First-principles data

## Sr2CeMnO6 (space group P21/c), start: r²SCAN
G₀W₀@r2SCAN results
r2SCAN+G0W0 band gap: 3.69 eV
smallest same-spin direct gap from G0W0 on top of r²SCAN: 3.75 eV
exchange splitting of the conduction band minimum from G0W0 on top of r2SCAN: 0.00 eV
spin splitting ΔE$_{VBM}$ (G₀W₀/r²SCAN): 0.00 eV